DFT results

With PBE, we obtain for V6Cr3B2C7 in Amm2, no. 38 a cell volume of 317.5 Å³ and a number of atoms in the cell of 36.
Calculations on GeSbS in C2/m, no. 12 with r²SCAN+rVV10 yield a cell volume (12 atoms) of 311.3 Å³.
Calculations on BiNbO4 in C2/c, no. 15 with r2SCAN yield a cell volume (24 atoms) of 316.1 Å³.
Calculations on Mg2YRu2 in I4/mmm, no. 139 with r²SCAN+rVV10 yield a cell volume (10 atoms) of 198.7 Å³.
Calculations on SrZrO3 in Pnma with rigid-ion Morse (force field) yield a cell volume (Z = 4) of 280.5 Å³.
With PBE, we obtain for RbCr4O8 in I4/m a cell volume of 290.4 Å³ and a number of atoms in the cell of 26.
With r2SCAN, we obtain for Ta3NbPt in P21/m, no. 11 a cell volume of 173.5 Å³, a number of atoms in the cell of 10 and a volume per atom of 17.35 Å³.
With r²SCAN+rVV10, we obtain for Na2BeTe2 in Ibam, no. 72 a cell volume (20 atoms) of 520.2 Å³ and a volume per atom of 26.01 Å³.
With r2SCAN, we obtain for FeCoPb in P63/mmc, no. 194 a cell volume (6 atoms) of 93.88 Å³.
With PBE, we obtain for LaLuF6 in P2/m, no. 10 a cell volume (Z = 1) of 131.3 Å³.
With r2SCAN, we obtain for KTcO(PO4) in Pnma, no. 62 a cell volume (32 atoms) of 422.7 Å³.
Calculations on Li2PbPBi in P4mm, no. 99 with PET-OMAD-S (machine-learned potential) yield a cell volume of 119.0 Å³, a number of atoms in the cell of 5 and a volume per atom of 23.79 Å³.
Calculations on Ba3SrZr2O8 in Amm2, no. 38 with r2SCAN yield a cell volume of 464.7 Å³ and a number of formula units Z of 2.
Calculations on RuRh5Al6 in Immm, no. 71 with PET-OMat-S (machine-learned potential) yield a cell volume of 323.3 Å³ and a number of formula units Z of 2.
Calculations on TlGaSeTe in P-3m1, no. 164 with r²SCAN+D3(BJ) yield a cell volume (Z = 2) of 242.2 Å³.
Calculations on Sn4S2SeTe in P4mm, no. 99 with LAK yield a cell volume of 246.9 Å³ and a number of atoms in the cell of 8.